[r²SCAN+rVV10] hexagonal Be (0001)/chalcopyrite AgGaTe2 (110) junction (remark: this method failed a lab check: work of separation): work of separation = 0.861 J/m²
[r²SCAN] Zr2MnFe3 (P63/mmc): ρ = 7.35 g/cm^3, signed distance to the hull of all other phases (positive above) = 23 meV atom⁻¹, cohesion energy = 4.94 eV per atom, density of states at the Fermi energy = 0.38 per eV per atom
[PET-OMat-S (machine-learned potential)] Zn7S4Se3 (R3m): E_f = -0.8 eV per atom
[r²SCAN] P3Pd (Im-3): wavelength of the reflectance dip = 690 nm, dip reflectivity R_dip = 46 %
[r²SCAN+U] CuCoAs2O7 (P1) (remark: without LO-TO splitting): highest Γ-point phonon frequency = 950 1/cm
[r²SCAN+rVV10 with HSE06 band edges] GaGeTe (R-3m), Sb substitutional on Te, under the most favorable growth conditions for the defect: formation energy (charge 0, Fermi level at VBM) = 0.62 eV, formation energy (charge -1, Fermi level at VBM) = 0.64 eV
[PET-OMAD-S (machine-learned potential)] TiTaRe2Mo2 (Pm), 2 + 2 superlattice: polycrystalline shear modulus in the Voigt-Reuss-Hill approximation = 64.29 GPa, Hill-averaged Young's modulus = 177.1 GPa, Poisson's ratio νH in the Hill approximation = 0.377, speed of sound (longitudinal, polycrystalline) = 4.908 km/s, polycrystalline shear wave velocity = 2.180 km/s, ΘD (elastic) = 289.3 K
[GGA-PBEsol] MgAuPd2 (P4/mmm): ΘD (elastic) = 287.6 K
[PBEsol+DMFT] AlGeMn2 (I4mm): largest screened d-shell local moment in the paramagnetic phase = 0.414 μB, max. d-shell μ_inst = 2.003 μB, mass enhancement m*/m = 1.545
[r²SCAN+SOC] Al2Cs2O9P2 (P-1), CB electrons: Seebeck coefficient S at T = 900 K and doping concentration 1e+18 cm⁻³ = -537 μV K⁻¹, Seebeck coefficient S at T = 900 K and doping concentration 1e+19 cm⁻³ = -340 μV K⁻¹, Seebeck coefficient S at T = 900 K and doping concentration 1e+20 cm⁻³ = -158 μV K⁻¹
[r²SCAN, corrected for spin-orbit coupling] PtS (P42/mmc): E_f = -0.5 eV per atom; vs measured: formation enthalpy = -81.6 kJ/mol (cooperite)
[r²SCANh] BiCu23GaAs7S32 (Cm): ρ = 4.63 g/cm^3
[r²SCAN] CaNi4Sn2 (I4/mcm), neutral vacancy on the Ni sublattice, Ni-rich: formation energy E_f = 0.5 eV
[r²SCAN+rVV10] C36H28CuN2O2 (P-1): mean atomic volume = 9 A^3/atom
[HSE] ClHgLiO (Pmma): computed smallest valence-to-conduction band separation at the same k-point = 3.15 eV, computed band gap with SOC = 3.11 eV, computed lowest direct bandgap including spin-orbit interaction = 3.11 eV
[r²SCAN] c-Hf3N4: ρ = 13.09 g/cm^3, signed distance to the hull of all other phases (positive above) = 79 meV atom⁻¹, cohesion energy = 7.30 eV per atom; vs measured: density = 13.06 g/cm³ (cubic (c-Hf3N4))